Within EAM (force field), MgCuAl (Cmcm) is found to have a unit cell volume (Z = 4) of 208.9 Å³.
Within PBEsol, Sc4Tl3InSe8 (R-3m) is found to have a cell volume (hexagonal axes, 48 atoms) of 1190 Å³.
Within PBEsol, NiSb (Fm-3m) is found to have a unit-cell volume of 141.5 Å³, a number of atoms in the cell of 8 and a volume per atom of 17.69 Å³.
La6GaSb2 (P-62m) was studied in r2SCAN+rVV10, where its unit cell volume (Z = 1) equals 295.7 Å³.
ScSiTe3 (R-3) was studied in r2SCAN+rVV10, where its unit cell volume (hexagonal axes) equals 916.2 Å³ and its number of formula units Z equals 6.
Hf3Ni3Sb2As2 (I213) was studied in r2SCAN, where its volume of the conventional unit cell equals 686.4 Å³ and its number of atoms in the cell equals 40.
KNaBiAs (P21/c) was studied in r2SCAN+rVV10, where its unit cell volume equals 502.6 Å³ and its number of atoms in the cell equals 16.
ZrTiPd2Si4 (P4mm) was studied in HSE06, where its volume of the unit cell (8 atoms) equals 122.6 Å³.
Mg2Sc3Hf (P4/mmm) was studied in HSE06, where its unit cell volume (6 atoms) equals 141.4 Å³ and its volume per atom equals 23.56 Å³.
Cd3Bi2 (Pn-3m) was studied in SevenNet-0 (machine-learned potential), where its unit cell volume equals 346.0 Å³, its number of atoms in the cell equals 10 and its volume per atom equals 34.60 Å³.
Within SevenNet-0 (machine-learned potential), ScInAl2N4 (P2/m) is found to have a cell volume V of 82.65 Å³ and a number of atoms in the cell of 8.
Within r2SCAN, Mg3Zn2Te5 (I-4m2) is found to have a unit cell volume of 633.4 Å³ and a number of formula units Z of 2.
Within r2SCAN, Hf2TaW2C5 (P3m1) is found to have a conventional cell volume (Z = 1) of 112.5 Å³.
Na2PdBr4 (P21/c) was studied in r2SCAN+rVV10, where its volume of the unit cell equals 378.6 Å³ and its number of atoms in the cell equals 14.
Within PBEsol, CuAgB2S2Se2 (C2) is found to have a unit cell volume (16 atoms) of 257.3 Å³.
CsLuS2 (R-3m) was studied in mBEEF, where its cell volume (hexagonal axes, 12 atoms) equals 342.6 Å³ and its volume per atom equals 28.55 Å³.
Within PET-OMAD-S (machine-learned potential), In3B3Sb5As (P3m1) is found to have a unit cell volume of 272.9 Å³ and a number of formula units Z of 1.
Sc2ZrFe (Cmcm) was studied in r2SCAN, where its unit-cell volume (Z = 4) equals 328.3 Å³ and its volume per atom equals 20.52 Å³.
PbMgS2 (P3m1) was studied in r2SCAN+rVV10, where its unit cell volume equals 111.1 Å³ and its number of formula units Z equals 1.
Rb2Os3O13 (C2) was studied in r2SCAN, where its conventional cell volume (Z = 2) equals 718.6 Å³ and its volume per atom equals 19.96 Å³.
Within PBEsol, Nb6W (C2/m) is found to have a cell volume (Z = 2) of 240.0 Å³ and a volume per atom of 17.14 Å³.
Within r2SCAN, YPO4 (I41/a) is found to have a cell volume (24 atoms) of 259.9 Å³ and a volume per atom of 10.83 Å³.
Within r2SCAN, LaInOSe2 (Aem2) is found to have a unit cell volume (Z = 4) of 463.2 Å³.
KCrV2O7 (P2/c) was studied in r2SCAN+U, where its cell volume equals 264.0 Å³ and its number of formula units Z equals 2.
Within r2SCAN, Sn7C (Cm) is found to have a conventional cell volume of 474.9 Å³ and a number of formula units Z of 2.
Within r2SCAN, Co2NiPt3 (C2/m) is found to have a unit cell volume of 322.3 Å³, a number of formula units Z of 4 and a volume per atom of 13.43 Å³.
Zr2IrGa3 (R-3m) was studied in PBEsol, where its volume of the conventional unit cell (hexagonal axes) equals 295.8 Å³ and its number of atoms in the cell equals 18.
monoclinic RuP4 was studied in HSE06, where its volume of the unit cell equals 152.6 Å³, its number of atoms in the cell equals 10 and its volume per atom equals 15.26 Å³.
Within PBEsol, TiMnGa2 (P4/mmm) is found to have a unit-cell volume (4 atoms) of 55.65 Å³.
Y3RuSn3Ge2 (P-62m) was studied in PET-OMat-S (machine-learned potential), where its cell volume V (9 atoms) equals 204.1 Å³.
Within HISS+SOC, Ru3AgCu2 (P4/mmm) is found to have a unit-cell volume of 81.42 Å³ and a number of formula units Z of 1.
Within r2SCAN, MnAuSb (F-43m) is found to have a unit-cell volume of 264.0 Å³ and a number of atoms in the cell of 12.